Calculations on a (11-20) slab of rhombohedral CdHg₂Zn₂Se₅ (space group R3m) (8.4 Å film) with r2SCAN yield a surface electron affinity of 4.4 eV.
With HSE06, we obtain for a (0001) slab of rhombohedral Ba₂Zr₇O₁₆ (space group R-3) (terminated by 3 O, with 3 Zr beneath, from the bulk band edges) a surface electron affinity of 1.9 eV.